DFT results

r2SCAN+SOC run on Ag2SiTe3 (#44) finished: conventional cell volume (Z = 2) = 366.7 Å³
r²SCAN run on Au2AgBa2 (#12) finished: cell volume = 621.4 Å³, number of formula units Z = 4
HSE03 run on Mn4WTi (#164) finished: unit-cell volume (12 atoms) = 144.3 Å³, volume per atom = 12.03 Å³
r²SCAN run on ScNi4Cd (F-43m) finished: unit cell volume (24 atoms) = 316.6 Å³, volume per atom = 13.19 Å³